- PdCuAu (I4mm, no. 107): DFT-r2SCAN quadrupole coupling size (Cu) 2.37 MHz, highest NQR line (Cu) 1.18 MHz
- CuClI (P-1), (100) surface, 8.1 Å film: HISS density of states within about 0.2 eV of the Fermi level 0.727 states/eV per atom
- lead sesquioxide, (001) film, about 9 Å thick, with Ge for the outermost Pb: DFT-r2SCAN ionization energy 5.68 eV
- V<sub>2</sub>O<sub>2</sub>F<sub>3</sub> (P-1, no. 2): r2SCAN+U mean on site force constant (V) 361 N/m, mean on site force constant (O) 216 N/m, mean on site force constant (F) 125 N/m